Simulation summary

Ca₈Pd₅Au in I-4 by r2SCAN meta-GGA => shortest Ca–Pd distance 2.90 Å, shortest Ca–Au distance 2.97 Å
LaIrC in P4₂/mmc by r2SCAN meta-GGA => shortest Ir–C distance 1.93 Å, shortest La–C distance 2.73 Å
K4NpO2(SO4)2Cl in P2/c by r2SCAN meta-GGA => shortest S–O distance 1.46 Å, shortest Np–O distance 1.83 Å, shortest K–O distance 2.68 Å, shortest K–Cl distance 3.13 Å
Ti₂CuZn₆ in Cmmm by r2SCAN meta-GGA => distance between nearest zinc atoms 2.39 Å, shortest Cu–Zn distance 2.42 Å, shortest Ti–Zn distance 2.79 Å
YBe₁₃ in Fm-3c by r2SCAN meta-GGA => distance between nearest beryllium atoms 2.14 Å, shortest Y–Be distance 3.00 Å
Sc₃CoGe₃ in C2/m by r2SCAN meta-GGA => shortest Co–Ge distance 2.31 Å, distance between nearest germanium atoms 2.59 Å, shortest Sc–Ge distance 2.73 Å
plutonium(III) orthophosphate monazite by r2SCAN meta-GGA => shortest P–O distance 1.53 Å, shortest Pu–O distance 2.41 Å
La₂MgNi₃Sn₄ in P-4m2 by r2SCAN meta-GGA => shortest Ni–Sn distance 2.53 Å, shortest Mg–Sn distance 2.74 Å, shortest La–Sn distance 3.38 Å
Na3Ce2ThS6 in C2/m by r2SCAN meta-GGA => shortest Th–S distance 2.81 Å, shortest Ce–S distance 2.89 Å, shortest Na–S distance 2.93 Å
YInGe in Cmcm by r2SCAN meta-GGA => shortest In–Ge distance 2.94 Å, shortest Y–Ge distance 2.98 Å
CeEuTe₆ in Amm2 by r²SCAN+rVV10 => distance between nearest tellurium atoms 3.09 Å, shortest Ce–Te distance 3.21 Å, shortest Eu–Te distance 3.22 Å
GeTe₂F₁₂ in Pnnm by r²SCAN+rVV10 => shortest Ge–F distance 1.79 Å, shortest Te–F distance 1.86 Å
BiSbS₃ in C2/m by r²SCAN+rVV10 => shortest Sb–S distance 2.50 Å, shortest Bi–S distance 2.69 Å
YBiSn2O7 in Imma by r2SCAN meta-GGA => shortest Sn–O distance 2.05 Å, shortest Y–O distance 2.23 Å, shortest Bi–O distance 2.33 Å
Rb₈Sb₂Po in Immm by r²SCAN+rVV10 => distance between nearest rubidium atoms 3.70 Å, shortest Rb–Sb distance 3.71 Å, shortest Rb–Po distance 3.72 Å
CsSrHF₂ in P4/mmm by r2SCAN meta-GGA => shortest Sr–F distance 2.39 Å, shortest Sr–H distance 2.40 Å, shortest Cs–H distance 3.37 Å
Hf2Ti4TaNb2 in P-1 by r2SCAN meta-GGA => shortest Ti–Nb distance 2.70 Å, distance between nearest titanium atoms 2.75 Å, shortest Ti–Ta distance 2.80 Å, shortest Hf–Ti distance 2.86 Å
Ni(O₂)₂F₂ in Pca2₁ by r²SCAN+rVV10 => distance between nearest oxygen atoms 1.21 Å, shortest Ni–F distance 1.90 Å
FeCo2Ge2 in Pmma by r2SCAN meta-GGA => shortest Co–Ge distance 2.39 Å, distance between nearest iron atoms 2.49 Å
Rb5AuAs2 in P63/mmc by r²SCAN+rVV10 => shortest Au–As distance 2.49 Å, shortest Rb–As distance 3.40 Å, shortest Rb–Au distance 3.42 Å
Sr2Au3Ga6 in P-62m by r2SCAN meta-GGA => distance between nearest gallium atoms 2.57 Å, shortest Au–Ga distance 2.59 Å, shortest Sr–Au distance 3.32 Å
In₆SnBi in P4/mmm by r2SCAN meta-GGA => distance between nearest indium atoms 3.29 Å, shortest In–Sn distance 3.29 Å, shortest In–Bi distance 3.37 Å
FeRh3Ir in P21/m by r2SCAN meta-GGA => shortest Fe–Ir distance 2.64 Å, shortest Fe–Rh distance 2.65 Å, distance between nearest rhodium atoms 2.65 Å
Zr10GeBi6 in P-31m by r2SCAN meta-GGA => shortest Zr–Ge distance 2.71 Å, distance between nearest zirconium atoms 2.97 Å, shortest Zr–Bi distance 2.99 Å